Computed values

Al3Cu2NiHfY2 (Amm2, #38) by r2SCAN meta-GGA => L* (CIELAB colour) 77, a* 0.00, CIE 1976 b* coordinate 0.00, CIELAB chroma C* 1
melt-quenched amorphous In2O3-WO3-GeO2-SiO2 (26.7 mol% WO3, 16.3 mol% GeO2 and 8.9 mol% SiO2, balance In2O3) by r²SCAN+rVV10 (remark: a learned potential made the glass; this method failed its lab check; its conductivities tend to be low) => κ at 300 K in the Allen-Feldman model 0.620 W m⁻¹ K⁻¹, Dth at 300 K 0.271 mm²/s
CaIn(BO3)2 (R-3) by HSE06 hybrid DFT => magnitude of the largest O magnetic moment within atomic spheres 0.12 μ_B
Sn4Au4ZrHf2 (I-42m, #121) by r2SCAN meta-GGA => V/N 24.1 Å3/atom
CsBO2 (R-3c) by HSE06 hybrid DFT => ε_inf 2.43, refractive index n 1.56, linear birefringence 0.088, normal-incidence reflectance below the band gap 0.048, electronic polarizability 5.83 Å³ per formula unit
FeNi14Si (P4/mmm), neutral Ni vacancy (site 4 of 5), 32-atom cell, from the pure elements by GGA-PBEsol => E_form 1.45 eV
KPr(CO3)2 (C2/c) by r2SCAN meta-GGA (remark: 4f levels left out) => theoretical min. direct gap 4.77 eV
CoAsS (cobalt arsenide sulfide) (Pmn21, #31), +3.6% [010]/[001] shear strain by r2SCAN meta-GGA => ΔE vs. the undeformed cell 7.815 meV atom⁻¹, shear stress τ 4.724 GPa
rhombohedral cesium trichlorogermanate by r²SCAN+rVV10 and r²SCAN => C11 26.6 GPa, C12 7.2 GPa, C13 12.1 GPa, C33 21.4 GPa, C44 14.1 GPa, C14 5.5 GPa
Ga2O3(0001) [R-3c] with an Al(111) [Fm-3m] overlayer by r²SCAN+rVV10 (remark: this method failed a lab check: work of separation) => work of separation 1.86 J m-2
amorphous Ta58Ge30Zr12 oxide by r²SCAN+rVV10 (remark: a learned potential made the glass; this method failed its lab check; its conductivities tend to be low) => κAF at 600 K 0.712 W m⁻¹ K⁻¹
sarabauite (CaSb10O10S6) by r2SCAN meta-GGA => theoretical band-gap energy 2.03 eV
MoW3Se8 (P-6m2, #187) by optB88-vdW => theoretical band-gap energy 0.93 eV
tetradymite-type Bi2Te2Se (R-3m, #166), fluorine-for-selenium substitution (F_Se) by DD-RSH-CAM (remark: further charges may be stable) => (+/0) donor level above the valence band 0.58 eV, (+/0) donor level below the conduction band 0.00 eV
FeRuTe4 (P2/m), at 300 K by r2SCAN meta-GGA => lattice thermal conductivity κL in the a direction 18 W m⁻¹ K⁻¹, κph ∥ b 20 W m⁻¹ K⁻¹, phonon thermal conductivity parallel to c 17 W m⁻¹ K⁻¹
BeKSb (P63/mmc, #194) by HSE06 hybrid DFT => V/N 27.7 Å3/atom
Gd2CF2 (P-3m1, #164) by r2SCAN meta-GGA => incompressibility 119 GPa
Ga4RhSrGe2 (P4/mmm, #123) by r2SCAN meta-GGA => unscreened Drude plasma energy 4.37 eV, unscreened plasma energy (minimum over polarisation directions) 3.76 eV, lowest volume plasmon energy Ep 14.38 eV, quasi-static Q_LSPR (−ε1/ε2) at 633 nm 0.05, solar absorptance of an opaque sample 40 %, visible transmittance T_vis at a film thickness of 10 nm 21 %
AlGaIn2P3Sb (Cm, #8), +1% isotropic strain within the (001) plane by r2SCAN meta-GGA => lowest ω_opt(Γ) (< 0 if imaginary) 62.97 cm-1
GaZn2Au(110) (P4/mmm, #123), slab thickness = 7.4 Å by r²SCAN+SOC => specific surface energy 0.48 J m-2
PtAsTe (P213, #198) by r2SCAN meta-GGA => C11 191 GPa, C12 76.3 GPa, C44 40.4 GPa
NiMgB4 (Cmmm, #65) by r2SCAN meta-GGA => Ni 3d projected DOS at the Fermi level (states/eV per Ni atom) 0.69, B 2p projected DOS at the Fermi level (states/eV per B atom) 0.24
MoRbBr3Cl3 (Cm, #8) by r²SCAN+U+rVV10 => unsigned quadrupole coupling constant (QCC) of Mo 5.48 MHz, maximum molybdenum nuclear quadrupole resonance (NQR) frequency 1.64 MHz
ZrCrLiS4 (Imma, #74) by r2SCAN meta-GGA => ΔE to next VB (same spin) 0.00 eV
IrRh5Fe6 (Immm, #71) by r2SCAN meta-GGA => ωp 5.17 eV, root mean square (RMS) electron velocity on the Fermi surface 4.03 ×10⁵ m/s, resistivity–mean free path product (ρλ) 10.9 ×10⁻¹⁶ Ω m², smallest principal plasma frequency 5.08 eV, max. plasma freq. 5.28 eV, resistivity–mean free path product along the best axis 9.91 ×10⁻¹⁶ Ω m²
VP4O12 (C2/c, #15) by r²SCAN+U shifted to the HSE06 gap => long-wavelength refractive index 1.72, ε_inf 2.96, real refractive index (589 nm) 1.77, long-wavelength Δn 0.126, double refraction for 589 nm light 0.158, reciprocal dispersive power 18
SrGa2Bi (P4/mmm) by vdW-DF3-opt1 => formation energy from the elements -0.38 eV per atom
PtLa2Ba(11-20) (R-3m, #166), slab thickness = 6.3 Å by optB88-vdW (remark: doubtful: it includes the strain energy of another functional's geometry) => specific surface energy 0.92 J m-2
AuMnSi2 (P4/mmm, #123) by r2SCAN meta-GGA => V/N 14.0 Å3/atom
CrGeTe3 (chromium germanium tritelluride) (R-3, #148) by r²SCAN+rVV10 => average frequency weighted by the Cr partial VDOS 199 cm-1, average frequency weighted by the Ge partial VDOS 191 cm-1, average frequency weighted by the Te partial VDOS 106 cm-1
LuSr2SbO6 (R-3, #148) by r2SCAN meta-GGA => V/N 13.8 Å3/atom
Na2AgICl6 (P1) by r²SCAN+rVV10 => hull distance 70 meV atom⁻¹, E_coh 2.55 eV per atom, crystal density 2.99 g/cc, formation energy with SOC -1.071 eV per atom